Computed values

LDA predicts that rhombohedral SrBaAsI [R3m] (-1.6% biaxial strain in the (11-20) plane) has a theoretical energy band gap of 0.97 eV.
HSE06 gives trigonal ordered W₀.₂₅Mo₀.₇₅S₀.₂₅Se₁.₇₅ [P3m1] a theoretical energy band gap of 1.01 eV.
HSE06 predicts that monoclinic CsPO₃ [P2₁/c] has a theoretical energy band gap of 7.29 eV.
LDA gives monoclinic WHfS₄ [C2/m] a theoretical energy band gap of 0.00 eV.